cubic La6Mg2N in Fm-3m
functional: DFT (r2SCAN)
bare Drude plasma energy: 2.86 eV
ħω of the lowest plasmon: 10.80 eV
−ε1/ε2 at 633 nm: 0.64
fraction of incident sunlight absorbed by an opaque specimen: 39 %
T_lum (film thickness 10 nm): 34 %
mean ε2 over 800–2500 nm (interband only, no Drude term): 37

Sc2(TeO3)3 in P63/m
functional: DFT (r2SCAN)
E above hull: 14 meV per atom
atomization energy per atom: 4.97 eV per atom
density ρ: 4.33 g/cm³
SOC-corrected formation energy: -2.066 eV per atom